First-principles data

Compound; Space group; System; Method; Surface electron affinity [eV]
Ba2Cd(HPO4)2(H2PO4)2 (001) surface; P21/c; O-terminated, with O, Ba (out of BaO) and O beneath, from the bulk band edges; HSE06; 0.92
LiYSiO4 (12-1) surface; P21/c; Li-terminated, with O, O, 2 O, 2 O, O, O and LiY2Si2 beneath, from the bulk band edges; r²SCAN; 0.95
RbNaMgO2; C2/c; (001) surface, 9.3 Å film; LDA; 2.13